{"formula": "La2Pt3Al9", "sg": "C2/c", "xc": "DFT-r2SCAN", "La magnetic moment [μB]": 0.09}
{"formula": "Fr2FeSe2", "sg": "Ibam, #72", "xc": "r2SCAN+rVV10", "Fe magnetic moment [μB]": 3.38, "Se magnetic moment [μB]": 0.11}
{"formula": "NbV3Cr4", "sg": "P4/mmm", "xc": "DFT-r2SCAN", "Nb magnetic moment [μB]": -0.34, "Cr magnetic moment [μB]": 1.78}
{"formula": "K4CuNp3O12", "sg": "I4/mmm, #139", "xc": "DFT-r2SCAN", "Cu magnetic moment [μB]": 0.62}
{"formula": "CuCr4O12", "sg": "C2, #5", "xc": "r2SCAN+U", "Cu magnetic moment [μB]": -0.43}
{"formula": "Ca8GaGe2", "sg": "C2/m, #12", "xc": "DFT-r2SCAN", "Ga magnetic moment [μB]": -0.17}
{"formula": "MnAl2AsO8", "sg": "Cmmm", "xc": "r2SCAN+U", "Mn magnetic moment [μB]": 2.52}
{"formula": "V2MoMn3B4", "sg": "Amm2, #38", "xc": "DFT-r2SCAN", "V magnetic moment [μB]": -0.46}
{"formula": "Co4N", "sg": "Pm-3m", "xc": "DFT-r2SCAN", "N magnetic moment [μB]": 0.11}
{"formula": "AgBiFe2O6(O2)", "sg": "P1, #1", "xc": "DFT-r2SCAN", "Ag magnetic moment [μB]": 0.13}
{"formula": "La6CoGe2S14", "sg": "P3, #143", "xc": "DFT-r2SCAN", "Co magnetic moment [μB]": 2.51}
{"formula": "BaCa", "sg": "Pmma, #51", "xc": "DFT-r2SCAN", "Ca magnetic moment [μB]": -0.04}
{"formula": "Co2NiSi", "sg": "I-4m2", "xc": "DFT-r2SCAN", "Ni magnetic moment [μB]": 0.23, "Si magnetic moment [μB]": -0.05}
{"formula": "Cs3Ca2PuCl9", "sg": "P-3m1, #164", "xc": "r2SCAN+U", "Pu magnetic moment [μB]": 5.46}
{"formula": "CoAuSb2", "sg": "P-3m1, #164", "xc": "DFT-r2SCAN", "Co magnetic moment [μB]": 0.63}
{"formula": "La2Fe2Ni15", "sg": "R-3m, #166", "xc": "DFT-r2SCAN", "La magnetic moment [μB]": -0.12, "Fe magnetic moment [μB]": 3.01}
{"formula": "YScMg2", "sg": "P4/mmm", "xc": "DFT-r2SCAN", "Y magnetic moment [μB]": 0.04, "Sc magnetic moment [μB]": 0.18}
{"formula": "Na2AuO2", "sg": "I4/mmm, #139", "xc": "DFT-r2SCAN", "Au magnetic moment [μB]": 0.23, "O magnetic moment [μB]": 0.33}
{"formula": "Fe4NiIrSi2", "sg": "P-4m2, #115", "xc": "DFT-r2SCAN", "Ni magnetic moment [μB]": 0.56, "Ir magnetic moment [μB]": 0.36, "Si magnetic moment [μB]": -0.03}
{"formula": "YbPdAs", "sg": "P-62m, #189", "xc": "DFT-r2SCAN", "Yb magnetic moment [μB]": 0.36}
{"formula": "cubic double perovskite Sr2CrReO6", "xc": "r2SCAN+U", "Cr magnetic moment [μB]": 2.25, "Re magnetic moment [μB]": -0.85}
{"formula": "TaFe4Pd", "sg": "F-43m, #216", "xc": "DFT-r2SCAN", "Ta magnetic moment [μB]": -0.70, "Fe magnetic moment [μB]": 2.57, "Pd magnetic moment [μB]": 0.21}
{"formula": "Pa3NpN7", "sg": "Cmcm, #63", "xc": "DFT-r2SCAN", "Np magnetic moment [μB]": 1.07}
{"formula": "SrHgUBr6", "sg": "P-31c, #163", "xc": "r2SCAN+rVV10", "U magnetic moment [μB]": 1.99}